Simulation summary

PtIn3 [Cmcm] by r2SCAN -> elastic constant C44 38.0 GPa, elastic constant C55 59.3 GPa, elastic constant C66 22.9 GPa